Task: estimate the DFT-LDA result for a (0 1 0)-oriented surface of tin bismuth selenide (SnBiSe3) (space group P21/m, #11) (t_film = 6.0 Å).
Answer: electronic density of states near the Fermi level (within about 0.2 eV) 0.335 states/eV per atom

Q: What does r2SCAN meta-GGA give for La2Pt4AlGe3 (space group P-4m2)?
A: The CIE L* is 71, the a* value is 5, the CIELAB yellow-blue coordinate b* is -1 and the C* is 5.

Q: What does r2SCAN with HSE06 band edges give for a fluorine dopant on an oxygen site (F_O) in zinc rhodium oxide (ZnRh2O4) (space group Fd-3m, #227)?
A: The 300 K emission peak width (FWHM) for capture of a VBM hole by the 0 charge state is 0.40 eV.

Q: What does r2SCAN+U give for nickel palladium fluoride (NiPdF5) (space group P-1, #2)?
A: The opposite-spin valence band edge below the VBM is 0.13 eV and the energy of the other spin channel's band edge above the conduction band minimum is 0.16 eV.

Q: What does r2SCAN+rVV10 with HSE06 band edges give for a scandium monovacancy (V_Sc) in yttrium scandium indium selenide (YSc2In3Se6) (space group C2/m, #12) (at the allowed chemical potentials that minimize its formation energy)?
A: The energy of defect formation with the Fermi level at the gap centre is -0.62 eV.

Task: estimate the r2SCAN+U result for Ca2CuRuO6 (space group P21/c).
Answer: net magnetization 0.10 T

Task: estimate the r2SCAN meta-GGA result for RuGa on H-terminated diamond(110).
Answer: interface energy 0.27 J/m²

Task: estimate the r2SCAN+U result for CdCrF6 (space group R-3).
Answer: avg. Bader charge (Cd) 1.58 e, avg. Bader charge (Cr) 2.35 e and avg. Bader charge (F) -0.66 e

Q: What does r2SCAN meta-GGA give for the Mg-Cu-Ag-Al compound MgCuAgAl (space group F-43m, #216)?
A: The N_3d(EF) of Cu in states/(eV·Cu atom) is 0.054, the N_4d(EF) of Ag in states/(eV·Ag atom) is 0.038 and the N_3p(EF) of Al in states/(eV·Al atom) is 0.40.

Q: What does r2SCAN meta-GGA give for NaLi3BaB6O12 (space group R-3, #148)?
A: The theoretical direct gap Eg^dir is 5.97 eV.

Task: estimate the r2SCAN+U result for calcium iron oxide (Ca5FeO6) (space group C2/m, #12).
Answer: Fe 3d electron count per atom (filled states) 6.2, normalized first moment of the occupied Fe 3d projected density of states about the VBM -3.38 eV, O 2p electron count per atom (filled states) 5.4 and normalized first moment of the occupied O 2p projected density of states about the VBM -2.42 eV

Q: What does HSE06+D3 give for C22F14 (space group C2/m, #12)?
A: The enthalpy of formation is -0.55 eV atom⁻¹.

Q: What does r2SCAN+rVV10 give for CuGaTeSe (space group I212121, #24) (for T = 300 K)?
A: The phonon frequency below which 50% of the heat is carried for a grain size of 100 nm is 47 1/cm and the phonon frequency below which 90% of the heat is carried for a grain size of 100 nm is 95 1/cm.

Q: What does r2SCAN meta-GGA give for the Cr-Fe-Ni compound CrFe2Ni9 (space group P4/mmm, #123)?
A: The N_3d(EF) of Cr in states/(eV·Cr atom) is 2.44, the N_3d(EF) of Fe in states/(eV·Fe atom) is 0.18 and the N_3d(EF) of Ni in states/(eV·Ni atom) is 0.64.

Task: estimate the PET-MAD-S 1.6 (machine-learned potential) result for the Mg-Zr compound Mg3Zr2 (space group R-3m, #166) (+1% (0001) biaxial strain) (remark: without LO-TO splitting).
Answer: highest optical phonon frequency at Γ 243 1/cm

Q: What does HISS give for W2MoS5Se (space group Cm, #8)?
A: The theoretical energy gap is 1.57 eV.

Q: What does DFT (PBEsol) give for ScSbO3 (space group C2/m, #12)?
A: The enthalpy of formation is -2.40 eV atom⁻¹.

Q: What does r2SCAN meta-GGA give for MgB2O4 (space group Pbcn, #60)?
A: The V/N is 9.7 Å³ per atom.

Task: estimate the PBEsol+DMFT result for the (010) surface of CaRh2B2 (space group Fddd) (4.6 Å film).
Answer: maximum PM-phase persistent d-shell moment 0.046 μB, maximum instantaneous local moment of a d shell 1.196 μB and m*/m_band 1.040

Task: estimate the r2SCAN+rVV10 result for the MnTiO3(01-12) [R-3]/InGaO3(0001) [P63/mmc] interface.
Answer: work per unit area to separate the interface into two free surfaces 1.21 J/m², shortest interatomic distance across the interface 1.75 Å and interfacial dipole -0.106 eV

Task: estimate the r2SCAN meta-GGA result for a neutral F interstitial in Hf4TaSe5Te5 (space group P3m1) (45-atom cell) (remark: doubtful: the cells may differ in a second way, such as a distortion that only some of them made, so their differences needn't come from the stated change).
Answer: electronic density of states near the Fermi level (within about 0.4 eV) 0.224 states/eV per atom

Task: estimate the r2SCAN+rVV10 result for TlGaOS (space group Pca21).
Answer: hull distance 39 meV/atom, cohesive energy of the solid 4.04 eV atom⁻¹, calculated density 6.45 g/cm^3 and E_form (SOC) -1.186 eV atom⁻¹

Q: What does r2SCAN+D4 give for Sr5MgSe4S2 (space group C2/m, #12)?
A: The mean high-frequency relative permittivity is 4.743 and the long-wavelength refractive index n∞ averaged over polarisation directions is 2.178.

Task: estimate the r2SCAN+rVV10 result for K3Y2BiS6 (space group C2/m).
Answer: effective electron mass at 15° to the ab-plane normal 0.67 m_e, electron effective mass along b 0.80 m_e and conduction-band effective mass at 15° from the a axis 0.88 m_e

Q: What does HSE06 hybrid DFT give for a (2 0 -1)-oriented surface of strontium rhodium fluoride (Sr2RhF8) (space group C2/m, #12) (outermost layer F, subsurface F and Sr, from the bulk band edges)?
A: The surface IP is 9.64 eV.

Task: estimate the r2SCAN+rVV10 result for orthorhombic AgInSe2.
Answer: hull distance 0.0 meV/atom, cohesive energy of the solid 3.30 eV atom⁻¹ and calculated density 5.72 g/cm^3
Measurements on AgInSe2 (I-42d) find a cohesive energy of 3.122 eV per atom (mass spectrometry). Measurements on AgInSe2 (chalcopyrite, I-42d) find a density of 5.81 g/cm³ (X-ray).

Task: estimate the r2SCAN meta-GGA result for silver gold fluoride (AgAuF6) (space group R-3, #148).
Answer: K0 8 GPa

Task: estimate the SG4 result for ordered InP0.25As0.25Sb0.5 (space group P-42m, #111).
Answer: enthalpy of formation -0.05 eV atom⁻¹

Q: What does r2SCAN meta-GGA give for Cr (space group Im-3m, #229)?
A: The second-order elastic constant C33 is 305 GPa, the second-order elastic constant C44 is 108 GPa and the second-order elastic constant C66 is 108 GPa.
Experimentally, it has a C44 of 99 GPa (bcc, 298 K).

Q: What does DFT (PBEsol) give for the Sr-Mg-Al compound Sr3Mg2Al4 (space group C2/m, #12)?
A: The electronic density of states near the Fermi level (within about 0.2 eV) is 0.593 states/eV per atom.

Task: estimate the r2SCAN+rVV10 result for the Cu3Al(021) [Pmmn]/MgI2(0001) [P-3m1] interface (remark: this method failed a lab check: work of separation).
Answer: work per unit area to separate the interface into two free surfaces 0.276 J/m²

Q: What does r2SCAN meta-GGA give for BaSrTi2OSe2F2 (space group I4mm)?
A: The Vzz(Ba) is -2.43 ×10²¹ V/m², the asymmetry parameter η of the Ba EFG tensor is 0.00, the Ba quadrupolar coupling constant CQ (absolute value) is 13.8 MHz, the highest Ba NQR frequency is 6.92 MHz, the Vzz(Sr) is 2.24 ×10²¹ V/m² and the asymmetry parameter η of the Sr EFG tensor is 0.00.